First-principles data

tetragonal GaAl2Sb3 in I-4m2, tetragonal was studied in DFT-PBEsol, where its volume of the unit cell (Z = 2) equals 349.2 Å³ and its volume per atom equals 29.10 Å³. monoclinic vanadium(III) chloride (VCl3) in C2/m, monoclinic was studied in r²SCAN+D3(BJ), where its volume of the unit cell (Z = 4) equals 361.5 Å³. LiCeBi2 in P4/nmm was studied in DFT (r2SCAN), where its conventional cell volume (8 atoms) equals 222.8 Å³. tetragonal TaNbW6 in P4/mmm, tetragonal was studied in MACE-MPA-0 (machine-learned potential), where its cell volume (8 atoms) equals 132.2 Å³. inverse spinel copper(II) ferrite in Imma, orthorhombic was studied in DFT (r2SCAN), where its cell volume V (28 atoms) equals 292.9 Å³ and its volume per atom equals 10.46 Å³. Within DFT (r2SCAN), Ta3Mo3N4 in P4mm is found to have a volume of the unit cell (Z = 1) of 115.7 Å³. VFe5 in P2/m was studied in PET-OMat-S (machine-learned potential), where its cell volume equals 69.98 Å³, its number of formula units Z equals 1 and its volume per atom equals 11.66 Å³. monoclinic AgFeGa4Se8 in C2, monoclinic was studied in PET-OMat-S (machine-learned potential), where its cell volume V equals 709.1 Å³ and its number of formula units Z equals 2. monoclinic Mn2CoNi in P2/m, monoclinic was studied in SevenNet-l3i5 (machine-learned potential), where its unit cell volume (4 atoms) equals 42.20 Å³. rhombohedral LaGaO3 in R-3c was studied in DFT (r2SCAN), where its cell volume V (hexagonal axes) equals 353.7 Å³ and its number of formula units Z equals 6. monoclinic La2SnI8 in C2/m, monoclinic was studied in r²SCAN+rVV10, where its volume of the conventional unit cell (22 atoms) equals 897.8 Å³. tetragonal Hf2Pt2InSb in I-42d, tetragonal was studied in PET-OMat-S+D3(BJ) (machine-learned potential), where its conventional cell volume equals 503.5 Å³, its number of formula units Z equals 4 and its volume per atom equals 20.98 Å³.